First-principles data

Formula & Space group & Method & ρ_calc [g/cc] & Cohesive energy Ec [eV per atom] & DOS at the Fermi level [per eV per atom] \\
\hline
V₅W₂Os & Amm2 & DFT-r2SCAN & 11.88 & 6.05 & 0.99 \\